At the r²SCAN+rVV10 level, monoclinic stannous selenide in P21/m shows a mean electron mass of 0.19 electron masses. According to HSE, a complex of an interstitial fluorine atom and a substitutional germanium impurity at the zirconium site in m-zirconium(IV) oxide (remark: Ge_Zr–F_i can rearrange into a lower defect; F_i can rearrange into a lower defect) has a binding energy (positive if they attract) (Ge_Zr(0) + F_i(-1) → Ge_Zr–F_i(-1)) of 0.26 eV and a binding energy (positive if they attract) (Ge_Zr(-2) + F_i(-1) → Ge_Zr–F_i(-3)) of -0.02 eV. According to HSE06+SOC, tetragonal ZnIn2GeN4 in I-42m has a undoped Seebeck coefficient with scattering by density of states (900 K) of -816 μV/K. According to Stillinger-Weber (force field), tetragonal Cd2Zn2SeTe3 in P-4m2 has an elastic constant C44 of 28.41 GPa, a Poisson's ratio (Hill average) of 0.309, a longitudinal speed of sound in a polycrystal of 3.791 km/s, a transverse speed of sound in a polycrystal of 1.994 km/s and an elastic Debye temperature of 214.7 K. According to r²SCAN+SOC, tetragonal Cu2AuAsSe4 in I-42m (remark: The undoped crystal's own electrons and holes change the coefficient by 10 μV/K or more up to 10²¹ per cm³ at 300 K, up to 10²¹ at 600 K and up to 10²¹ at 900 K, and the second set's often at heavier doping and lower temperature too. Those values hang on the overlap, and on giving electrons and holes the same relaxation time. r2SCAN can close a real gap) has a undoped Seebeck coefficient (300 K) of 24 μV/K, a undoped Seebeck coefficient (600 K) of 36 μV/K and a undoped Seebeck coefficient (900 K) of 42 μV/K. At the r²SCAN level, a (001) film of BaSr (about 10 Å thick, with Eu for the outermost Sr) shows a density of states within about 0.2 eV of the Fermi level of 1.198 states/eV per atom, a spin polarisation near the Fermi level of 9.19 % and a largest spin moment on one atom of 7.234 μB. According to r²SCAN, AlSiP in R3m (at 300 K) has a frequency below which heat is carried (50%) of 103 cm-1 and a frequency below which heat is carried (90%) of 204 cm-1. According to r²SCAN, triclinic CuPuF6 in P-1 has an energy of formation of -3.06 eV per atom.